Calculated properties

formula	space group	case	method	result
MnCa4	No. 164	-	DFT-r2SCAN	volumetric mass density 1.93 g cm⁻³; atomization energy per atom 2.12 eV per atom; total DOS at the Fermi energy 0.579 per eV per atom
LiMnTe2	I41/amd	-	DFT-r2SCAN	volumetric mass density 5.40 g cm⁻³; atomization energy per atom 3.04 eV per atom; total DOS at the Fermi energy 0.204 per eV per atom
U3Rh4Ge4	I-43m	-	DFT-r2SCAN	average volume per atom 19.7 A^3/atom
purple plague (Al2Au)	-	-	DFT (LDA)	net magnetization 0.00 μB/atom
ZrSiS	No. 129	+1.6% axial strain in the [100] direction	AM05	lowest optical-branch frequency at the BZ center (negative for an imaginary mode) 129.7 cm-1
CuZnPS4	I-4	temperature: 300, doping: 19	DFT-r2SCAN	transport effective mass at an electron density of 10¹⁹ cm⁻³ and 300 K 1.61 m_e; Nv*K* for 10¹⁹ electrons/cm³ at T = 300 K 2.5; maximum n-type power factor along the best axis at 300 K (τ = 10 fs) 19.2 μW/(cm K²); hole conductivity effective mass at 300 K and a carrier concentration of 10¹⁹ cm⁻³ 1.20 m_e; Fermi surface complexity factor at a hole concentration of 10¹⁹ cm⁻³ and 300 K 2.1; p-type PF_max (best axis, 300 K, τ = 10 fs) 13.6 μW/(cm K²)
diamond (C)	-	-0.8% axial strain in the [001] direction	RPBE	lowest optical-branch frequency at the BZ center (negative for an imaginary mode) 1285 cm-1
PtCaP	No. 194	-	linear response in PBEsol	electron-phonon coupling strength 0.62